First-principles data

Ni (Fm-3m) by r²SCAN => real permittivity ε′ at 633 nm -13, imaginary relative permittivity (2nk) at 633 nm 23
AmVSi2O7 (C2) by r²SCAN+U => electron DOS mass mde 7.2 m0, NC (300 K) 4.9e+20 cm⁻³, energy separation to the next conduction band of the same spin 0.52 eV, separation between Ec↑ and Ec↓ 1.85 eV, hole effective mass 9.0 m0, valence-band density-of-states effective mass 6.3 m0
Nb3Ir on InAlAs2(001) by r²SCAN with HSE06 band edges (remark: this method failed its lab check) => ΦBn 0.51 eV, ΦBp 0.85 eV
BaAl4O7 (Pmn21), Cl on O's site, site 4b at 0.13 0.73 0.83, in the growth that favours it most by r²SCAN with HSE06 band edges => E_form at the VBM (q = +1) -2.71 eV, E_form at the VBM (q = -1) 8.73 eV
Na3Pm2(BO3)3 (Amm2) by r²SCAN shifted to the HSE06 gap => na(589 nm) 1.73, n (E ∥ b, λ = 589 nm) 1.74, refractive index n in the crystallographic c direction at λ = 589 nm 1.72
film of hexagonal Pt2B (0001) on cubic Cu3TaSe4 (110) by r²SCAN+rVV10 (remark: this method failed a lab check: work of separation) => work of separation 1.29 J/m^2
InB3O6 (C2), holes by HSE06 + SOC => maximum power factor per unit relaxation time (PF/τ) at room temperature 6.7 ×10¹⁰ W/(m K² s), maximum power factor per unit relaxation time (PF/τ) at 600 K 13 ×10¹⁰ W/(m K² s), maximum power factor per unit relaxation time (PF/τ) at 900 K 17 ×10¹⁰ W/(m K² s)
InBPSb (Pmm2) by SG4 => formation enthalpy 0.06 eV atom⁻¹
CaGe2O5 (Pbam), gap: HSE06, wavelength: 589, thickness: 500 by r²SCAN with independent particles and HSE06's gap, at long wavelengths => long-wavelength refractive index (IPA) 1.86, Δn(ω→0) in the IPA 0.068
Ba2RhPdBi4 (Amm2) by r²SCAN+rVV10 => interband part of Im ε(ω) at a photon energy of 0.5 eV 54, interband part of Im ε(ω) at a photon energy of 0.75 eV 41, interband part of Im ε(ω) at a photon energy of 1 eV 31, interband part of Im ε(ω) at a photon energy of 1.25 eV 22, interband part of Im ε(ω) at a photon energy of 1.5 eV 18, interband part of Im ε(ω) at a photon energy of 2 eV 13
C7H7ClCuNO (P2_1/c) by HSE => calculated direct gap Eg^dir 2.56 eV, calculated Eg^SOC 2.42 eV
Cu2SnTe3 (Imm2), holes by HSE06 + SOC => Seebeck coefficient (1e+18 cm⁻³ doping, 300 K) -20 μV K⁻¹, Seebeck coefficient (1e+19 cm⁻³ doping, 300 K) 19 μV K⁻¹, Seebeck coefficient (1e+20 cm⁻³ doping, 300 K) 73 μV K⁻¹, Seebeck coefficient (1e+21 cm⁻³ doping, 300 K) 29 μV K⁻¹
Pt3ZnO6 (Cmmm) by r²SCAN => calculated energy gap 0.56 eV
TiWB3 (Cmcm) by r²SCAN => Ti 3d partial density of states at the Fermi level per eV per Ti atom 0.55, W 5d partial density of states at the Fermi level per eV per W atom 0.49, B 2p partial density of states at the Fermi level per eV per B atom 0.064
diamond cubic Si (Fd-3m), (111) surface, ending in Si over Si by r²SCAN => surface energy σ 1.77 J/m^2 [observed: surface energy = 1.24 J/m² ((111) face, at low temperature)]
Hf6PtTe2 (P-62m) by r²SCAN => calculated energy gap 0.00 eV
film of hexagonal SrIn2P2 (0001) on cubic BaSnO3 (100), fit 2 by r²SCAN+rVV10 => work of separation 1.53 J/m^2, minimum interfacial distance 2.12 angstrom, potential step due to the interface dipole 0.427 eV
YPd2Al3 (P6/mmm), -1.5% isotropic strain within the (10-10) plane by r²SCAN+SOC => calculated energy gap 0.00 eV
Ta3MoW4B4 (Amm2) by r²SCAN => average DOS within approximately ±0.4 eV of the Fermi level 0.389 states/eV per atom, enthalpy of mixing ΔH_mix from the P4/mbm end members TaWB and MoWB -6.905 meV/atom
HfAuCu4 (F-43m), P = 2 GPa by r²SCAN+SOC => average DOS within approximately ±0.2 eV of the Fermi level 0.500 states/eV per atom
Ti3Ir2NiIn2Al (Amm2) by r²SCAN => average DOS within approximately ±0.2 eV of the Fermi level 0.260 states/eV per atom
KLaGeS4 (P2_1) by r²SCAN+rVV10 and r²SCAN => conduction-band Fröhlich electron–phonon coupling constant 3.29, Eb (electron polaron) 93 meV, hole Fröhlich parameter αh 3.02, hole-polaron binding energy Eb 87 meV, average energy of the polar longitudinal-optic modes 27 meV
Zr3ZnN(110) (Cmcm), d_slab = 9.5 Å by r²SCAN+rVV10 => average DOS within approximately ±0.2 eV of the Fermi level 0.860 states/eV per atom
La2O2(O2) (C2/m) by DD-r²SCANH with spin-orbit coupling => minimum direct energy gap less the fundamental gap with the dielectric-dependent hybrid DD-r²SCANH 0.15 eV